DFT results

Formula  Symmetry  Theory  Result
tetragonal AZTS  No. 121  DFT-HSE06  cell volume (16 atoms) 371.5 Å³; volume per atom 23.22 Å³
tetragonal CoRh₂Ta  No. 123  MACE-MPA-0 (machine-learned potential)  volume of the conventional unit cell 56.10 Å³; number of atoms in the cell 4; volume per atom 14.03 Å³
tetragonal BNd₂Pd₄Rh₂  No. 123  DFT-r2SCAN  cell volume (Z = 1) 148.8 Å³
orthorhombic Cu₁₆RaSe₃₂Si₈Sr₇  No. 23  r²SCANh  unit cell volume (Z = 2) 3059 Å³; volume per atom 23.90 Å³